Within r²SCAN+rVV10, NaGeO₄H₃ (R-3, #148) is found to have a volume of the conventional unit cell (hexagonal axes, 54 atoms) of 555.7 Å³.
Within DFT (PBEsol), Sn₂MgO₅ (Cmcm, #63) is found to have a volume of the conventional unit cell of 417.3 Å³ and a number of atoms in the cell of 32.
Within DFT (PBE), InLiO (P4/mmm) is found to have a volume of the conventional unit cell of 41.38 Å³ and a number of atoms in the cell of 3.
Within SevenNet-0+D3(BJ) (machine-learned potential), ThCs₂Cl₄Br₂ (C2/m, #12) is found to have a volume of the conventional unit cell (18 atoms) of 632.3 Å³.
Within DFT (PBE), Mn₂TeO₆ (P-31c, #163) is found to have a volume of the conventional unit cell (18 atoms) of 193.1 Å³.
Within r2SCAN meta-GGA, AlOsTaGe (P4/nmm, #129) is found to have a volume of the conventional unit cell of 119.9 Å³ and a number of formula units Z of 2.
Within r²SCAN+rVV10, MnTiSc₃P₅ (P-3m1, #164) is found to have a volume of the conventional unit cell (20 atoms) of 345.4 Å³.
MgAg2F12 (P-4m2) was studied in r²SCAN+D3(BJ), where its volume of the conventional unit cell (Z = 1) equals 216.2 Å³ and its volume per atom equals 14.42 Å³.
Within r2SCAN meta-GGA, Mg₅Li₄O₇ (P-3m1, #164) is found to have a volume of the conventional unit cell (Z = 1) of 139.7 Å³ and a volume per atom of 8.730 Å³.
ZrSi4C4Sn (Imm2) was studied in DFT (PBE), where its volume of the conventional unit cell equals 266.1 Å³ and its number of atoms in the cell equals 20.
Within DFT (PBE), potassium tantalate (Cmcm, #63) is found to have a volume of the conventional unit cell (20 atoms) of 411.8 Å³.
Within DFT (PBEsol), Cu₃CaSi₂ (P6/mmm, #191) is found to have a volume of the conventional unit cell of 88.96 Å³ and a number of atoms in the cell of 6.
lithium peroxide (P4₂/mnm, #136) was studied in HSE06 hybrid DFT, where its volume of the conventional unit cell (8 atoms) equals 77.68 Å³.
SnSiO₄ (Cmmm, #65) was studied in r²SCAN+rVV10, where its volume of the conventional unit cell equals 117.5 Å³, its number of formula units Z equals 2 and its volume per atom equals 9.796 Å³.
Within r2SCAN meta-GGA, Li3Lu3ZnAg2 (P-6) is found to have a volume of the conventional unit cell (9 atoms) of 185.7 Å³.
ZrRb₂Br₆ (Fm-3m, #225) was studied in HSE06 hybrid DFT, where its volume of the conventional unit cell equals 1299 Å³ and its number of atoms in the cell equals 36.
γ′-Co₃Ta was studied in r2SCAN meta-GGA, where its volume of the conventional unit cell (4 atoms) equals 47.40 Å³.
Sn₄GaPd₃La₂ (P-4m2, #115) was studied in r2SCAN meta-GGA, where its volume of the conventional unit cell equals 229.5 Å³, its number of formula units Z equals 1 and its volume per atom equals 22.95 Å³.
Within r²SCAN+U, Ni₂Ba₃O₅ (P222₁, #17) is found to have a volume of the conventional unit cell (Z = 2) of 352.4 Å³.
Within HSE06 hybrid DFT, barium tetrafluorostannate (Amm2, #38) is found to have a volume of the conventional unit cell of 233.0 Å³, a number of atoms in the cell of 12 and a volume per atom of 19.41 Å³.
Within MACE-MPA-0 (machine-learned potential), PbAg₂Si (P6₃/mmc, #194) is found to have a volume of the conventional unit cell (Z = 2) of 184.1 Å³.
Within WC, body-centered cubic gold is found to have a volume of the conventional unit cell of 34.69 Å³ and a number of atoms in the cell of 2.
Within PET-OMat-S (machine-learned potential), IrCuSiS₄ (Imma, #74) is found to have a volume of the conventional unit cell of 475.7 Å³ and a number of formula units Z of 4.
Within PET-MAD-S 1.6 (machine-learned potential), nickel selenide (P4₂/mmc, #131) is found to have a volume of the conventional unit cell of 72.19 Å³ and a number of atoms in the cell of 4.
In₂TeS (Pmn2₁, #31) was studied in DFT (PBEsol), where its volume of the conventional unit cell equals 218.9 Å³ and its number of formula units Z equals 2.
Within DFT (PBEsol), cubic barium titanate (Pm-3m, #221) is found to have a volume of the conventional unit cell (Z = 1) of 62.70 Å³.
HfLi₂N₂ (P-3m1, #164) was studied in DFT (PBE), where its volume of the conventional unit cell equals 50.16 Å³, its number of formula units Z equals 1 and its volume per atom equals 10.03 Å³.
Within MACE-MPA-0 (machine-learned potential), Cu₂Y₃ (Cmmm, #65) is found to have a volume of the conventional unit cell (Z = 2) of 242.1 Å³.
TiAl (P-6m2) was studied in r2SCAN meta-GGA, where its volume of the conventional unit cell (2 atoms) equals 33.01 Å³ and its volume per atom equals 16.50 Å³.
Within r2SCAN meta-GGA, RhCaGe₃ (Pm-3n, #223) is found to have a volume of the conventional unit cell (Z = 8) of 732.8 Å³ and a volume per atom of 18.32 Å³.
Rh₃RbCs₂F₁₂ (R-3m, #166) was studied in r2SCAN meta-GGA, where its volume of the conventional unit cell (hexagonal axes) equals 925.6 Å³ and its number of formula units Z equals 3.
In₃Hg₂Ag₃Te₄Se₄ (P2, #3) was studied in r²SCAN+D4, where its volume of the conventional unit cell equals 494.8 Å³ and its number of formula units Z equals 1.